Calculated properties

When tetragonal YCeO2Te (space group I4mm) is calculated with r2SCAN shifted to the HSE06 gap, the refractive index perpendicular to the c axis at 589 nm is 2.49 and the n (E ∥ c, λ = 589 nm) is 2.34. When VP4O12 (space group C2/c) is calculated with r2SCAN+U shifted to the HSE06 gap, the n(589 nm) nearly ⊥ bc is 1.68, the 589 nm refractive index for polarization 8° off the c-axis is 1.78 and the refractive index at 589 nm for light polarized along b is 1.84. When monoclinic Fe3P4O14 (space group P21/c) is calculated with r2SCAN+U shifted to the HSE06 gap, the refractive index at 589 nm for light polarized along b is 1.74, the RI (589 nm, ⊥ bc plane) is 1.84 and the n (E ∥ c, λ = 589 nm) is 1.88. When Na2BaCoV2O8 (space group P-3) is calculated with r2SCAN+U shifted to the HSE06 gap, the refractive index perpendicular to the c axis at 589 nm is 2.03 and the n (E ∥ c, λ = 589 nm) is 2.06. When tetragonal CaFr2Br2Cl2 (space group I4/mmm) is calculated with r2SCAN+rVV10 shifted to the HSE06 gap, the refractive index perpendicular to the c axis at 589 nm is 1.71 and the n (E ∥ c, λ = 589 nm) is 1.73. We ran r2SCAN shifted to the HSE06 gap on ScWN3 (space group P21/m) and found that its 589 nm refractive index for polarization 27° off the c-axis is 2.76, its refractive index at 589 nm for light polarized along b is 2.79 and its real part of the refractive index at 589 nm with the electric field 45° off the a axis is 3.05. We ran r2SCAN+U shifted to the HSE06 gap on rhombohedral Fe4CoMgO8 (space group R3m) and found that its refractive index perpendicular to the c axis at 589 nm is 2.30 and its n (E ∥ c, λ = 589 nm) is 2.25. We ran r2SCAN+rVV10 shifted to the HSE06 gap on monoclinic P2NHF4 (space group P21/c) and found that its real part of the refractive index at 589 nm with the electric field 49° off the a axis is 1.56, its refractive index at 589 nm for light polarized along b is 1.59 and its 589 nm refractive index for polarization 18° off the c-axis is 1.66. Experimentally, Bi2Te3 (R-3m) has a refractive index of 9 (at 15000 nm). Experimentally, Bi2Te3 (phase not stated) has a refractive index of 9.2 (single crystal, in the basal plane, over 8-14 um wavelength). When Bi2Te3 (space group R3m) is calculated with r2SCAN+rVV10 shifted to the HSE06 gap, the refractive index perpendicular to the c axis at 589 nm is 6.49 and the n (E ∥ c, λ = 589 nm) is 6.78. When tetragonal WCs2OF5 (space group I4mm) is calculated with r2SCAN+U shifted to the HSE06 gap, the refractive index perpendicular to the c axis at 589 nm is 1.55 and the n (E ∥ c, λ = 589 nm) is 1.67. We ran r2SCAN+rVV10 shifted to the HSE06 gap on K2SrNpS4 (space group P2/m) and found that its 589 nm refractive index for polarization 37° off the c-axis is 2.04, its real part of the refractive index at 589 nm with the electric field 19° off the a axis is 2.25 and its refractive index at 589 nm for light polarized along b is 2.25. We ran r2SCAN shifted to the HSE06 gap on trigonal NbCaSbO6 (space group P-31c) and found that its refractive index perpendicular to the c axis at 589 nm is 2.06 and its n (E ∥ c, λ = 589 nm) is 1.91.